Y3Ag4 [I4/mmm] by r²SCAN => electrons outside the atoms per formula unit 0.21
Mg6InGa6 [Immm] by r²SCAN => electrons outside the atoms per formula unit 0.23
Y3Ni2 [R-3] by r²SCAN => electrons outside the atoms per formula unit 0.09
Y4NiAg [F-43m] by r²SCAN => electrons outside the atoms per formula unit 0.42
Ho4IrIn [F-43m] by r²SCAN => electrons outside the atoms per formula unit 0.02
Y4CN [Imma] by r²SCAN => electrons outside the atoms per formula unit 1.22
Ba5Ag2In [I4/mcm] by r²SCAN => electrons outside the atoms per formula unit 0.06
Ba6SnGe2 [Immm] by r²SCAN => electrons outside the atoms per formula unit 0.44
Sr12Ag6In [Im-3] by r²SCAN => electrons outside the atoms per formula unit 1.00
BaSr2In [Immm] by r²SCAN => electrons outside the atoms per formula unit 0.03
Sc2HfZr6 [C2/m] by r²SCAN => electrons outside the atoms per formula unit 0.11
La12InSi6 [Im-3] by r²SCAN => electrons outside the atoms per formula unit 0.79
Mg5Zr7 [Cm] by r²SCAN => electrons outside the atoms per formula unit 0.10
Ba3Sr2 [R-3m] by r²SCAN => electrons outside the atoms per formula unit 0.05
Sc4NiAl [F-43m] by r²SCAN => electrons outside the atoms per formula unit 0.31
Sc5InGe2 [I4/mcm] by r²SCAN => electrons outside the atoms per formula unit 0.21
PdBe5 [F-43m] by r²SCAN => electrons outside the atoms per formula unit 3.94